La<sub>4</sub>IrCu<sub>3</sub> (space group Pmm2); DFT (r2SCAN); E_above_hull: 42 meV per atom; energy of cohesion: 4.65 eV/atom; electronic density of states at the Fermi level N(E<sub>F</sub>): 0.80 per eV per atom; band-structure Sommerfeld coefficient γ<sub>band</sub>: 15.12 mJ/(mol K²); density: 7.84 g/cm³; formation energy E<sub>f</sub> calculated with spin–orbit coupling (SOC): -0.328 eV/atom
V<sub>8</sub>Mo (space group I4/mmm); DFT (r2SCAN); E_above_hull: 14 meV per atom; energy of cohesion: 4.81 eV/atom; electronic density of states at the Fermi level N(E<sub>F</sub>): 1.32 per eV per atom; band-structure Sommerfeld coefficient γ<sub>band</sub>: 27.90 mJ/(mol K²); density: 6.82 g/cm³
CaYSn<sub>2</sub> (space group Amm2); DFT (r2SCAN); E_above_hull: 42 meV per atom; energy of cohesion: 3.94 eV/atom; electronic density of states at the Fermi level N(E<sub>F</sub>): 0.62 per eV per atom; band-structure Sommerfeld coefficient γ<sub>band</sub>: 5.80 mJ/(mol K²); density: 5.31 g/cm³; formation energy E<sub>f</sub> calculated with spin–orbit coupling (SOC): -0.761 eV/atom
Rb<sub>2</sub>Ce<sub>3</sub>O<sub>6</sub> (space group C2/m); self-consistent phonons (a learned potential corrected by r2SCAN, on DFT's structure as the potential relaxed it when warm); dynamical stabilization temperature (SCPH, r2SCAN-corrected potential): 0.0 K; anharmonicity score at room temperature for classical nuclei from SCPH with an r²SCAN-corrected ML potential: 0.23; static-limit frequency of the lowest-lying mode that doubles the unit cell, from SCPH at room temperature with a machine-learned potential corrected to the r2SCAN level: 34 cm^-1; static frequency of the lowest Γ-point optical phonon at room temperature from SCPH with an r2SCAN-corrected potential: 49 cm^-1; minimum static SCPH frequency in the supercell at room temperature with a machine-learned potential corrected to r2SCAN: 33 cm^-1; vibrational entropy at room temperature from SCPH with an r2SCAN-corrected machine-learning potential: 328 J/(mol K)
Ca<sub>5</sub>Ga<sub>3</sub> (space group I4/mcm); DFT (r2SCAN); density at room temperature: 2.87 g/cm³; static bulk modulus: 33 GPa; incompressibility at 0 K: 32 GPa; incompressibility at room temperature: 31 GPa; isobaric heat capacity at room temperature: 200.8 J/(mol K); gravimetric heat capacity (T = 300 K): 0.490 kJ/(kg K)
SrCa<sub>2</sub>Si<sub>6</sub> (space group C2/m); DFT (r2SCAN); E_above_hull: 18 meV per atom; energy of cohesion: 4.18 eV/atom; electronic density of states at the Fermi level N(E<sub>F</sub>): 0.16 per eV per atom; band-structure Sommerfeld coefficient γ<sub>band</sub>: 3.42 mJ/(mol K²); density: 2.80 g/cm³
La<sub>4</sub>B<sub>4</sub>Cl<sub>5</sub> (space group C2/m); DFT (r2SCAN); E_above_hull: 0.0 meV per atom; energy of cohesion: 5.38 eV/atom; electronic density of states at the Fermi level N(E<sub>F</sub>): 0.07 per eV per atom; band-structure Sommerfeld coefficient γ<sub>band</sub>: 2.1 mJ/(mol K²); density: 4.46 g/cm³
ZrCu<sub>3</sub>Zn (space group P2<sub>1</sub>/m); DFT (r2SCAN); E_above_hull: 46 meV per atom; energy of cohesion: 3.93 eV/atom; electronic density of states at the Fermi level N(E<sub>F</sub>): 0.45 per eV per atom; band-structure Sommerfeld coefficient γ<sub>band</sub>: 5.30 mJ/(mol K²); density: 8.12 g/cm³
Heusler YAg<sub>2</sub>In; DFT (r2SCAN); E_above_hull: 0.0 meV per atom; energy of cohesion: 3.47 eV/atom; electronic density of states at the Fermi level N(E<sub>F</sub>): 0.34 per eV per atom; band-structure Sommerfeld coefficient γ<sub>band</sub>: 3.16 mJ/(mol K²); density: 8.29 g/cm³
Sc<sub>6</sub>Pt<sub>5</sub>Ag (space group Immm); DFT (r2SCAN); E_above_hull: 9 meV per atom; energy of cohesion: 5.77 eV/atom; electronic density of states at the Fermi level N(E<sub>F</sub>): 0.64 per eV per atom; band-structure Sommerfeld coefficient γ<sub>band</sub>: 18.1 mJ/(mol K²); density: 10.4 g/cm³; formation energy E<sub>f</sub> calculated with spin–orbit coupling (SOC): -1.130 eV/atom
MoF3 (space group R-3c); r2SCAN+U; constant-volume heat capacity at 50 K: 16.4 J/(mol K); constant-volume heat capacity at 100 K: 41.2 J/(mol K); constant-volume heat capacity at 200 K: 70.0 J/(mol K); constant-volume heat capacity at 298 K: 82.8 J/(mol K); constant-volume heat capacity at 600 K: 94.8 J/(mol K); constant-volume heat capacity at 1000 K: 98.0 J/(mol K)
Mo<sub>2</sub>O<sub>5</sub> (space group I-4); r2SCAN+U; E_above_hull: 56 meV per atom; electronic density of states at the Fermi level N(E<sub>F</sub>): 0.014 per eV per atom; band-structure Sommerfeld coefficient γ<sub>band</sub>: 0.21 mJ/(mol K²); density: 4.78 g/cm³
K8PaO6 (space group R-3); r2SCAN+rVV10; E_above_hull: 0.0 meV per atom; energy of cohesion: 4.03 eV/atom; electronic density of states at the Fermi level N(E<sub>F</sub>): 0.11 per eV per atom; band-structure Sommerfeld coefficient γ<sub>band</sub>: 3.9 mJ/(mol K²); density: 2.69 g/cm³; formation energy E<sub>f</sub> calculated with spin–orbit coupling (SOC): -1.948 eV/atom
BaZnCr<sub>2</sub>O<sub>8</sub> (space group R-3); DFT (r2SCAN); vibrational contribution to the entropy at 50 K: 25 J/(mol K); vibrational contribution to the entropy at 100 K: 80 J/(mol K); vibrational contribution to the entropy at 200 K: 182 J/(mol K); vibrational contribution to the entropy at 298 K: 263 J/(mol K); vibrational contribution to the entropy at 600 K: 437 J/(mol K); vibrational contribution to the entropy at 1000 K: 580 J/(mol K)
Zr2CrPt (space group P4/mmm); DFT (r2SCAN); E_above_hull: 172 meV per atom; energy of cohesion: 5.58 eV/atom; electronic density of states at the Fermi level N(E<sub>F</sub>): 0.72 per eV per atom; band-structure Sommerfeld coefficient γ<sub>band</sub>: 6.76 mJ/(mol K²); density: 10.01 g/cm³; formation energy E<sub>f</sub> calculated with spin–orbit coupling (SOC): -0.440 eV/atom
Mo<sub>3</sub>TaC<sub>2</sub>N<sub>2</sub> (space group R-3m), keeping the Zr<sub>3</sub>TaC<sub>2</sub>N<sub>2</sub> lattice; PBEsol+DMFT; Sommerfeld parameter γ: 19.248 mJ/(mol K²)
La<sub>3</sub>Pt<sub>2</sub>Ga<sub>3</sub> (space group Cmcm); DFT (r2SCAN); E_above_hull: 52 meV per atom; energy of cohesion: 4.95 eV/atom; electronic density of states at the Fermi level N(E<sub>F</sub>): 0.66 per eV per atom; band-structure Sommerfeld coefficient γ<sub>band</sub>: 12.48 mJ/(mol K²); density: 8.63 g/cm³; formation energy E<sub>f</sub> calculated with spin–orbit coupling (SOC): -0.986 eV/atom
MgNiTi(PO<sub>4</sub>)<sub>3</sub> (space group R3c); r2SCAN+U; E_above_hull: 67 meV per atom; electronic density of states at the Fermi level N(E<sub>F</sub>): 0.09 per eV per atom; band-structure Sommerfeld coefficient γ<sub>band</sub>: 4.0 mJ/(mol K²); density: 3.24 g/cm³
Zr<sub>6</sub>MoTe<sub>2</sub> (space group P-62m); DFT (r2SCAN); E_above_hull: 41 meV per atom; energy of cohesion: 5.41 eV/atom; electronic density of states at the Fermi level N(E<sub>F</sub>): 0.84 per eV per atom; band-structure Sommerfeld coefficient γ<sub>band</sub>: 17.91 mJ/(mol K²); density: 7.54 g/cm³; formation energy E<sub>f</sub> calculated with spin–orbit coupling (SOC): -0.484 eV/atom
MgGa<sub>6</sub>Sn (space group P4/mmm); DFT (r2SCAN); E_above_hull: 154 meV per atom; energy of cohesion: 2.66 eV/atom; electronic density of states at the Fermi level N(E<sub>F</sub>): 0.37 per eV per atom; band-structure Sommerfeld coefficient γ<sub>band</sub>: 6.88 mJ/(mol K²); density: 6.06 g/cm³; formation energy E<sub>f</sub> calculated with spin–orbit coupling (SOC): 0.095 eV/atom
CaHfIr<sub>2</sub>Al (space group I-4m2); DFT (r2SCAN); E_above_hull: 31 meV per atom; energy of cohesion: 6.10 eV/atom; electronic density of states at the Fermi level N(E<sub>F</sub>): 0.45 per eV per atom; band-structure Sommerfeld coefficient γ<sub>band</sub>: 5.35 mJ/(mol K²); density: 10.48 g/cm³; formation energy E<sub>f</sub> calculated with spin–orbit coupling (SOC): -0.827 eV/atom
CuBiO<sub>3</sub> (100) surface (space group Pnma), 6.6 Å thick; PBEsol+DMFT; Sommerfeld parameter γ: 12.185 mJ/(mol K²)
SrHf<sub>4</sub>(AsO<sub>4</sub>)<sub>6</sub> (space group R-3); DFT (r2SCAN); vibrational contribution to the entropy at 50 K: 80 J/(mol K); vibrational contribution to the entropy at 100 K: 224 J/(mol K); vibrational contribution to the entropy at 200 K: 508 J/(mol K); vibrational contribution to the entropy at 298 K: 738 J/(mol K); vibrational contribution to the entropy at 600 K: 1242 J/(mol K); vibrational contribution to the entropy at 1000 K: 1659 J/(mol K)
GeSe (space group R-3m); r2SCAN+rVV10; vibrational contribution to the entropy at 50 K: 10.2 J/(mol K); vibrational contribution to the entropy at 100 K: 29.2 J/(mol K); vibrational contribution to the entropy at 200 K: 57.8 J/(mol K); vibrational contribution to the entropy at 298 K: 76.4 J/(mol K); vibrational contribution to the entropy at 600 K: 110.6 J/(mol K); vibrational contribution to the entropy at 1000 K: 135.8 J/(mol K); vs measured: GeSe (Pnma): standard entropy = 78.2 J/(mol K) (298 K)